First-principles data

MACE-MPA-0+D3(BJ) (machine-learned potential) predicts that CsFeF6 (R-3m) (remark: doubtful: it relaxed to a cell whose proportions differ from the given one's by over 8%) has an average volume per atom of 18.9 A^3/atom.
r2SCAN predicts that V3CrCo12 (P4/mmm) has a (ρλ)_max (worst transport axis) of 16.0 ×10⁻¹⁶ Ω m² and a current spin polarization of -38 %.
r2SCAN gives NaNpS2 (I4_1/amd) a conduction-band density-of-states effective mass of 0.31 m_0, an effective conduction band density of states (300 K) of 4.3e+18 cm^-3, an energy distance to the next-lowest conduction band with the same spin orientation of 0.20 eV, an opposite-spin CB edge relative to the overall CB minimum of 0.63 eV, a hole mass of 2.1 m_0 and a DOS effective mass m*_DOS (holes) of 1.3 m_0.
r²SCAN+rVV10 predicts that BaPdAs(10-11) surface (P-6m2) (top layer Pd, then Ba and, on the other side, top layer As, then Ba) has an average surface energy of 0.85 J/m2 and an azimuthally averaged mean surface stress (tensile > 0) of 0.5 N/m.
PBEsol+D3(BJ) predicts that AcScTeO6 (P312) (+1% [0001] uniaxial strain) has a strain energy per atom of 0.475 meV atom⁻¹ and a tension-positive uniaxial stress of 1.068 GPa.
r2SCAN predicts that HfF4 (P42/m) has a C16 of 10.0 GPa.
r2SCAN gives In2AlN3 (Cmc2_1) an E_hull of 12 meV atom⁻¹, an E_coh per atom of 4.39 eV/atom and a crystallographic density Dx of 6.08 g cm⁻³.
r²SCAN+rVV10 predicts that Ba4N2HCl (R-3m) has an electron effective mass in the ab plane of 0.68 m_0 and a me* along c of 0.87 m_0.
r²SCAN+rVV10 predicts that a neutral As vacancy in Ba8As4Br3Cl (R-3m) (site 3a at 0 0 0, As-rich) has a defect formation energy (no ionic relaxation) of 3.77 eV.
HSE06 gives PaHSeI (R3m) a theoretical band-gap energy of 2.21 eV.
r²SCAN+rVV10 shifted to the HSE06 gap predicts that BaAu2SnS4 (C222_1) has a refractive index for 589 nm light polarised parallel to the a-axis of 3.07, a refractive index nb at 589 nm of 2.75 and an index of refraction along c at a wavelength of 589 nm of 3.08.
r²SCAN+rVV10 gives cesium dihydrogen phosphate (P2_1/m) a modulus of elasticity in shear (isotropic) of 11.9 GPa, an aggregate Young's modulus of 31.1 GPa, an isotropic Poisson ratio ν of 0.308, an elastic modulus C11 of 87.6 GPa, an elastic modulus C12 of 17.1 GPa and an elastic modulus C13 of 10.7 GPa.
r2SCAN predicts that ordered Ta0.5Nb1.5Ni (Fmm2) has an interband contribution to ε2 at 3 eV of 19 and an interband contribution to ε2 at 5 eV of 11.
PET-OMat-S (machine-learned potential) predicts that Nb4Rh (I4/m) has a lowest zone-centre optic mode frequency (negative when imaginary) of 116.7 cm-1.
r2SCAN predicts that Sr2ZnS3 (Pnma) has a Raman shift of the strongest line of 321 cm-1, an area fraction of the most intense Raman line in per cent of 25, a scattering efficiency per unit path length and solid angle of the strongest Raman peak of 110 ×10⁻⁹ per cm per sr, a total Raman scattering efficiency of 430 ×10⁻⁹ per cm per sr and a ⟨ε∞⟩ of 4.86.
r2SCAN gives Ir4Ga8B (I41/acd) a ⟨ε2^inter⟩ (800–2500 nm) of 12.
r²SCAN shifted to the HSE06 gap predicts that Rb2Al2O(OH)6 (Aea2) has a refractive index for 589 nm light polarised parallel to the a-axis of 1.53, a refractive index nb at 589 nm of 1.53 and an index of refraction along c at a wavelength of 589 nm of 1.52.
r²SCAN+rVV10 gives a PbI2/Sb2Te2Se heterobilayer an Eb of 10.67 meV Å⁻², a d_int of 3.747 angstrom and an interlayer dipole step of -0.039 eV.
r²SCAN+rVV10 predicts that C2H12FFeN6O8S2 (C2/c) has a me* along c of 21 m_0.
r²SCAN+rVV10 predicts that copper(II) hexafluoroantimonate(001) surface (P-1) (top layer F, then F and SbF, from the bulk band edges) has an E_vac − E_CBM of 8.14 eV.
HSE06 predicts that zinc selenide(11-20) surface (R3m) (4.0 Å thick) has a surface energy per unit area of 0.27 J/m2. In the lab, ZnSe (F-43m) shows a surface energy of 0.6 J/m² ((110) face, fracture energy, fracture experiments).
r²SCAN+U and HSE06 gives SrW2O6 (C2/m) a position of the strongest infrared absorption band of 382 cm-1, an intensity of the strongest IR band of 2067 km/mol, an infrared intensity sum of 8484 km/mol and a highest polar longitudinal optical phonon frequency of 772 cm-1.
r²SCAN+rVV10 gives Mg2Ge(110)/rhombohedral LaAlO3(10-14) a work of separation per unit area of 1.51 J/m2, a minimum distance across the interface d_min of 1.95 angstrom and a dipole potential step across the interface of 0.904 eV.
r2SCAN gives CaMg2BiP (P3m1) a n (E ⊥ c) of 2.968 and a refractive index for light polarized along the c axis of 3.010.
DD-RSH-CAM predicts that interstitial Cl in anatase TiO2 (I41/amd) has a no-phonon line energy for hole trapping by the defect in charge state -1 of 3.07 eV, a Franck–Condon shift for hole capture at charge -1 of 1.54 eV, a mean phonon energy of the q → q + 1 hole-capture transition with q = -1 of 55 meV, a Huang–Rhys factor (lower bound) for hole capture in the -1 charge state of 27.8, a classical activation barrier to radiationless hole capture at a centre of charge -1 of 0.38 eV and a free-to-bound emission peak (radiative hole capture, initial q = -1) of 1.53 eV.
r2SCAN predicts that MgRh5 (P-62m) (+2% equibiaxial strain in (0001), other strain components zero) has a mean NN distance of 2.705 angstrom, a minimum distance from Rh to its nearest neighbors of 2.695 angstrom and a maximum distance from Rh to its first-shell neighbors of 2.901 angstrom.
HSE06 predicts that a complex of a gallium-for-tin substitution and an aluminum-for-tin substitution in rutile tin dioxide has a total magnetization for charge state q = -1 of 1 Bohr magnetons and a total magnetization for charge state q = -2 of 0 Bohr magnetons.
r²SCAN+D4 predicts that niobium diselenide (P-6m2) has a layer exfoliation energy of 17.8 meV Å⁻² and an exfoliation energy per unit area without the van der Waals term of 5.21 meV Å⁻².
HSE06 predicts that C7H8BrCuNO (P-1) has a theoretical smallest direct gap of 3.51 eV.
r2SCAN gives BaCaAu2Al2 (P-3m1) a fraction of daylight transmitted by a 10-nm-thick film of 33 %, a hyperbolic bandwidth of 0.08 eV and a ⟨ε2^inter⟩ (800–2500 nm) of 22.
r2SCAN predicts that NaAu2O4 (I4_1/a) has a density of states at the Fermi level with spin-orbit coupling of 0.35 per eV per atom.
r²SCAN+U predicts that Sr3CoScO6 (R-3c) has a bulk elastic modulus of 130 GPa.